At the PBE+D3(BJ) level, GaB3P4 [P-43m] (remark: doubtful: it includes the strain energy of another functional's geometry) shows an energy of mixing from BP and GaP in the F-43m structure of 228.6 meV/atom.
At the PBE level, GaBP2 [P-4m2] (remark: doubtful: the cell and its end members may not have kept one structure) shows an energy of mixing from BP and GaP in the F-43m structure of 232.0 meV/atom.